BaPt2Sn [Pmmn, #59] by r²SCAN => interband ε2 (3 eV) 7.5, interband ε2 (5 eV) 5.9
K2ZnSb(SH)S3 [P-1, #2] by r²SCAN => highest polar longitudinal frequency 2651 cm-1
Ti5Mn4Pt [P4/mmm, #123] by r²SCAN => formation energy -0.3 eV per atom
Rb4CdSi2O7 [P-1] by r²SCAN => field gradient Vzz (Cd) 31.7 ×10²¹ V/m², field gradient's asymmetry (Cd) 0.38, field gradient Vzz (Si) -3.41 ×10²¹ V/m², field gradient's asymmetry (Si) 0.68
Al2CS [I-42d], (110) surface, 7.1 Å film by r²SCAN => surface electron affinity 3.4 eV
Bi2CuO4 [P4/ncc] by r²SCAN => shear modulus 28 GPa, Young's modulus 73 GPa
KNbO3/CaSnO3, coherently strained to (001)-oriented SrTiO3 by a dielectric-dependent hybrid + SOC => hole barrier from the first layer into the second 0.681 eV, calculated first layer's gap 2.98 eV, calculated second layer's gap 5.19 eV
Ag2MnF6 [P-3] by r²SCAN+U => mean phonon frequency (Ag) 80 cm-1, mean phonon frequency (Mn) 371 cm-1, mean phonon frequency (F) 291 cm-1
HfNb15 [Pm-3m] by r²SCAN => plasma frequency 7.24 eV, rms Fermi velocity 5.02 ×10⁵ m/s, resistivity times mean free path 5.07 ×10⁻¹⁶ Ω m²
KZn4P2As [P4/mmm] by r²SCAN => lowest optical phonon at the zone centre (negative if imaginary) 53.32 cm⁻¹
V2AlC(0001)/LuIr2(111) by r²SCAN+rVV10 => work of separation 5.34 J/m², shortest distance across 2.39 Å, contact potential -0.65 eV
TiNiAs [Pnma, #62] by r²SCAN (remark: metallic, and in good metals electrons carry most of the heat) => electronic thermal conductivity by Wiedemann Franz at 300 K 7.4 W/(m K), bulk over shear modulus 2.46, longitudinal sound speed 6.09 km/s, transverse sound speed 3.13 km/s, mean sound speed 3.50 km/s, Debye temperature 437 K, minimum lattice thermal conductivity 1.2 W/(m K)